Calculated properties

Sc12Fe6Sn (space group Im-3)
functional: r²SCAN
5p orbital population per Sn atom (occupied states): 3.6
occupied Sn 5p band centre relative to EF: -2.49 eV

Mg2GaVO6 (space group R3)
functional: r²SCAN
4s orbital population per Ga atom (occupied states): 0.5
occupied Ga 4s band center relative to the valence band maximum: -5.42 eV
4p orbital population per Ga atom (occupied states): 0.8
occupied Ga 4p band center relative to the valence band maximum: -3.52 eV
3d orbital population per V atom (occupied states): 2.8
occupied V 3d band center relative to the valence band maximum: -3.51 eV

BaMg12 (space group I4/mmm)
functional: r²SCAN
5p orbital population per Ba atom (occupied states): 6.0
occupied Ba 5p band centre relative to EF: -13.68 eV

Pr3Au3Sb4 (space group I-43d)
functional: r2SCAN+rVV10
5d orbital population per Pr atom (occupied states): 2.2
occupied Pr 5d band center relative to the valence band maximum: -2.50 eV
5d orbital population per Au atom (occupied states): 9.6
occupied Au 5d band center relative to the valence band maximum: -5.02 eV
5s orbital population per Sb atom (occupied states): 1.6
occupied Sb 5s band center relative to the valence band maximum: -9.11 eV